Simulation summary

DFT (PBE) predicts that tetragonal CaMgSi (space group No. 129) has a density of 2.18 g/cm³, a cohesive energy of 3.07 eV/atom and a states at Fermi level of 0.05 per eV per atom.

r2SCAN+rVV10 predicts that triclinic Mg2In2Se5 (space group No. 1) has a density of 4.47 g/cm³ and a cohesive energy of 3.49 eV/atom.

DFT (PBE) gives monoclinic Y3AuI3 (space group No. 11) a density of 5.87 g/cm³, an energy above competing phases of 60 meV/atom, a cohesive energy of 3.85 eV/atom and a states at Fermi level of 0.61 per eV per atom.

r2SCAN+rVV10 gives trigonal Pb3Zr2N2S2 (space group No. 156) a density of 7.73 g/cm³, a cohesive energy of 5.20 eV/atom and a states at Fermi level of 0.203 per eV per atom.